DFT results

Q: What does GGA-PBE give for Y2CdP2Br2 (R3m)?
A: The unit-cell volume (hexagonal axes) is 1256 Å³ and the number of formula units Z is 6.

Q: What does r2SCAN+SOC give for MgBeHg2Te4 (I-42m)?
A: The unit-cell volume (16 atoms) is 498.6 Å³.

Q: What does SevenNet-0 (machine-learned potential) give for BaAg$_{2}$ (P6/mmm)?
A: The unit-cell volume is 92.94 Å³ and the number of atoms in the cell is 3.

Q: What does r²SCAN give for antifluorite Rb$_{2}$Te (Fm$\bar{3}$m)?
A: The unit-cell volume is 625.6 Å³ and the number of atoms in the cell is 12.

Task: estimate the r²SCAN result for TiGeO$_{4}$ (Cmmm).
Answer: unit-cell volume (Z = 2) 119.5 Å³

Q: What does r2SCAN-L give for LiYPtSn (F-43m)?
A: The unit-cell volume (Z = 4) is 302.9 Å³ and the volume per atom is 18.93 Å³.

Task: estimate the HSE06+D3 result for Ga$_{2}$TeS$_{2}$ (I4$_{1}$md).
Answer: unit-cell volume 489.0 Å³ and number of formula units Z 4

Q: What does DFT-LDA give for KMg2Cd2Bi3 (R-3m) (remark: doubtful: the cell isn't fully relaxed)?
A: The unit-cell volume (hexagonal axes, Z = 3) is 732.4 Å³ and the volume per atom is 30.51 Å³.

Q: What does BEEF-vdW give for KHBr$_{2}$ (I4/mcm)?
A: The unit-cell volume is 480.6 Å³ and the number of formula units Z is 4.

Q: What does optB86b-vdW give for Ti6ZnSb2 (P-62m)?
A: The unit-cell volume (Z = 1) is 160.3 Å³.

Q: What does optPBE-vdW give for NbZr$_{2}$Te$_{3}$SSe$_{2}$ (Cm)?
A: The unit-cell volume (18 atoms) is 498.1 Å³.

Q: What does r2SCAN+rVV10 give for AuCrSnTe5 (P2/m)?
A: The unit-cell volume (32 atoms) is 913.3 Å³.

Q: What does GGA-PBEsol give for Fe9Al8In4 (P1)?
A: The unit-cell volume (21 atoms) is 300.1 Å³.

Task: estimate the r²SCAN result for CsCdP (P63/mmc).
Answer: unit-cell volume 196.7 Å³ and number of atoms in the cell 6

Task: estimate the r²SCAN result for La2SbO (P4/nmm).
Answer: unit-cell volume (Z = 2) 207.7 Å³ and volume per atom 25.96 Å³

Task: estimate the GGA-PBE result for magnetite (Fe3O4) (Fd-3m).
Answer: unit-cell volume (Z = 8) 589.7 Å³ and volume per atom 10.53 Å³

Q: What does GGA-PBEsol give for Mg2ZrAgAuGa2 (P2/m)?
A: The unit-cell volume (Z = 2) is 261.1 Å³ and the volume per atom is 18.65 Å³.

Task: estimate the r²SCAN result for ScGa(BO$_{3}$)$_{2}$ (R$\bar{3}$).
Answer: unit-cell volume (hexagonal axes, 30 atoms) 278.4 Å³

Task: estimate the r²SCAN result for CrRhIr$_{6}$ (P4/mmm).
Answer: unit-cell volume 111.5 Å³ and number of formula units Z 1

Task: estimate the r2SCAN+U result for Fr$_{3}$Co$_{2}$F$_{7}$ (I4/mmm).
Answer: unit-cell volume (24 atoms) 437.0 Å³ and volume per atom 18.21 Å³

Task: estimate the PET-OMAD-S (machine-learned potential) result for ZnCdO2 (P4/mmm).
Answer: unit-cell volume (4 atoms) 46.16 Å³

Q: What does r²SCAN give for MgBeSe$_{2}$ (Cm)?
A: The unit-cell volume is 342.2 Å³ and the number of formula units Z is 4.

Q: What does r2SCAN+rVV10 give for Rb$_{2}$Ba$_{4}$S$_{5}$ (P2/m)?
A: The unit-cell volume (11 atoms) is 403.9 Å³.

Q: What does r²SCAN give for Sc$_{3}$MgPt$_{2}$ (Fd$\bar{3}$m)?
A: The unit-cell volume is 1831 Å³, the number of atoms in the cell is 96 and the volume per atom is 19.07 Å³.